When Mn2SiO4 (Pnma) is calculated with r²SCAN+U, the lowest optical phonon frequency at Γ is 51 1/cm.